Calculated properties

Q: What does SevenNet-l3i5 (machine-learned potential) give for monoclinic Cs3NaO8 in C2/m, No. 12?
A: The cell volume V (24 atoms) is 516.5 Å³ and the volume per atom is 21.52 Å³.

Task: estimate the r²SCAN result for tetragonal Rh4ZnSi2 in P4/mmm, No. 123.
Answer: cell volume V (7 atoms) 94.50 Å³ and volume per atom 13.50 Å³